{"compound": "TiGe", "space_group": "F-43m", "method": "PET-MAD-S 1.6 (machine-learned potential)", "volume of the unit cell [Å³]": 196.1, "number of formula units Z": 4}
{"compound": "Mo4Mn5CrNi2", "space_group": "C2/m", "method": "SevenNet-l3i5 (machine-learned potential)", "volume of the unit cell [Å³]": 297.2, "number of formula units Z": 2}
{"compound": "ordered PdTe0.25Se1.75", "space_group": "P3m1", "method": "PET-OMAD-S (machine-learned potential)", "volume of the unit cell (12 atoms) [Å³]": 236.2}
{"compound": "TaRhO4", "space_group": "Pca21", "method": "HSEsol", "volume of the unit cell (Z = 8) [Å³]": 516.5}
{"compound": "V2LiKSi4O12", "space_group": "C2/m", "method": "r2SCAN+U", "volume of the unit cell [Å³]": 468.8, "number of formula units Z": 2, "volume per atom [Å³]": 11.72}
{"compound": "Tl5Ag", "space_group": "I4/mcm", "method": "HSE12s", "volume of the unit cell [Å³]": 700.2, "number of atoms in the cell": 24}
{"compound": "CaNi3Mn4O12", "space_group": "R3", "method": "r2SCAN", "volume of the unit cell (hexagonal axes) [Å³]": 588.0, "number of atoms in the cell": 60}
{"compound": "HgZnSSe", "space_group": "Cm", "method": "Stillinger-Weber (force field)", "volume of the unit cell [Å³]": 381.3, "number of atoms in the cell": 16, "volume per atom [Å³]": 23.83}
{"compound": "Al3ZnSr2", "space_group": "Cm", "method": "r2SCAN", "volume of the unit cell (12 atoms) [Å³]": 295.6}
{"compound": "Bi2Zn", "space_group": "P-3m1", "method": "PBEsol+D3", "volume of the unit cell [Å³]": 77.85, "number of formula units Z": 1, "volume per atom [Å³]": 25.95}
{"compound": "RhMoZr2", "space_group": "P4/mmm", "method": "SCAN", "volume of the unit cell (Z = 1) [Å³]": 71.74}
{"compound": "rock-salt CaS", "space_group": "Fm-3m", "method": "SCAN", "volume of the unit cell [Å³]": 184.5, "number of atoms in the cell": 8}
{"compound": "Ti8MgCa7Te8O48", "space_group": "P312", "method": "r2SCANh", "volume of the unit cell (Z = 1) [Å³]": 902.2}
{"compound": "InAu2BaS4", "space_group": "I222", "method": "PBEsol", "volume of the unit cell [Å³]": 375.8, "number of formula units Z": 2}
{"compound": "Pt2CuRu3Zr3Sc3", "space_group": "Imm2", "method": "PET-OMat-S (machine-learned potential)", "volume of the unit cell [Å³]": 420.3, "number of formula units Z": 2}
{"compound": "Ca7Bi3O2", "space_group": "Cmmm", "method": "r2SCAN+rVV10", "volume of the unit cell [Å³]": 588.7, "number of atoms in the cell": 24}